First-principles data

LDA gives As2Sb2SeTe5 (space group Cm) a volume of the unit cell of 570.0 Å³, a number of formula units Z of 2 and a volume per atom of 28.50 Å³. PBEsol predicts that LiTaIrAl (space group F-43m) has a volume of the unit cell of 227.5 Å³, a number of formula units Z of 4 and a volume per atom of 14.22 Å³.